DFT results

1. Cu₂CdTiSTe₃ (Cm): SevenNet-0 (machine-learned potential) lowest zone-center optical phonon frequency (negative if imaginary) 34.29 cm-1
2. Fe₇Co (I4/mmm): MEAM (force field) lowest zone-center optical phonon frequency (negative if imaginary) 120.6 cm-1
3. Li₂LuYSe₄ (P2/m): r2SCAN lowest zone-center optical phonon frequency (negative if imaginary) 65.03 cm-1, ε_∞ (isotropic average) 6.049, directionally averaged long-wavelength refractive index 2.459
4. GaAl₅N₅As (R3): SG4 lowest zone-center optical phonon frequency (negative if imaginary) 134.6 cm-1
5. Cu₂GeS₃ (Imm2): HSEsol lowest zone-center optical phonon frequency (negative if imaginary) 70.70 cm-1
6. BaSeBr (Immm): PBEsol lowest zone-center optical phonon frequency (negative if imaginary) 41.80 cm-1, ε_∞ (isotropic average) 4.055, directionally averaged long-wavelength refractive index 2.014
7. FeB-type HfSi, +1.12% shear strain between [010] and [100]: PET-MAD-S 1.6 (machine-learned potential) lowest zone-center optical phonon frequency (negative if imaginary) 107.1 cm-1
8. Ag₂CO₃ (P2₁/m): PET-OMat-S+D3(BJ) (machine-learned potential) lowest zone-center optical phonon frequency (negative if imaginary) 19.45 cm-1
9. Rb₂CdF₂I₂ (I4/mmm), -0.5% biaxial strain in the (001) plane: r2SCAN lowest zone-center optical phonon frequency (negative if imaginary) 39.58 cm-1, ε_∞ (isotropic average) 3.119, directionally averaged long-wavelength refractive index 1.766, birefringence n_∥ − n_⊥ relative to the optic axis 0.140
10. CdHgZn2S4 (R3m), -1.5% uniaxial strain along [11-20]: MACE-MPA-0 (machine-learned potential) lowest zone-center optical phonon frequency (negative if imaginary) 26.94 cm-1
11. MgHgBeS₃ (Imm2): PET-OMAD-S (machine-learned potential) lowest zone-center optical phonon frequency (negative if imaginary) 37.36 cm-1
12. K₂TlVSe₄ (I4̄2m), at 0.5 GPa: r2SCAN lowest zone-center optical phonon frequency (negative if imaginary) 42.64 cm-1, ε_∞ (isotropic average) 5.961, directionally averaged long-wavelength refractive index 2.442
13. ordered Mg₀.₂₅Cd₀.₇₅S (R3m), -4.5% biaxial strain in the (10-10) plane, other dimensions held: r2SCAN lowest zone-center optical phonon frequency (negative if imaginary) 23.42 cm-1
14. ilmenite ZnSnO₃, -1.5% biaxial strain in the (0001) plane: PBEsol lowest zone-center optical phonon frequency (negative if imaginary) 118.4 cm-1, ε_∞ (isotropic average) 4.755, directionally averaged long-wavelength refractive index 2.181, birefringence n_∥ − n_⊥ relative to the optic axis -0.057
15. AgAuIn2S4 (I-4): GAM lowest zone-center optical phonon frequency (negative if imaginary) -36.51 cm-1
16. scheelite-type BaWO₄, +2% biaxial strain in the (001) plane: r2SCAN lowest zone-center optical phonon frequency (negative if imaginary) 66.54 cm-1, ε_∞ (isotropic average) 3.234, directionally averaged long-wavelength refractive index 1.798, birefringence n_∥ − n_⊥ relative to the optic axis -0.001; vs experimental value: unstrained BaWO4 (tetragonal, I41/a): refractive index = 1.84 (at 1064 nm)
17. perovskite SrFeO₃, +4.5% uniaxial strain along [001], other dimensions held: r2SCAN lowest zone-center optical phonon frequency (negative if imaginary) -60.95 cm-1
18. ScCo2Sn (Fm-3m), at 10 GPa: HISS (remark: doubtful) lowest zone-center optical phonon frequency (negative if imaginary) 181.8 cm-1
19. C₅H₁₀N₁₀O₂ (P1̄): r²SCAN+D3(BJ) lowest zone-center optical phonon frequency (negative if imaginary) 41.87 cm-1
20. TiRhAl₂ (I4/mmm), at 4.5 GPa: PBEsol lowest zone-center optical phonon frequency (negative if imaginary) 146.4 cm-1
21. La₃YO (Pm3̄m), at 0.5 GPa: LDA lowest zone-center optical phonon frequency (negative if imaginary) 88.99 cm-1
22. BaGeN (R3̄m): PBEsol lowest zone-center optical phonon frequency (negative if imaginary) -45.95 cm-1
23. η-Ti₃N₂ (R3̄m), at 5 GPa: r2SCAN lowest zone-center optical phonon frequency (negative if imaginary) 159.1 cm-1
24. CsVP₂ (Fd3̄m): r2SCAN lowest zone-center optical phonon frequency (negative if imaginary) 33.78 cm-1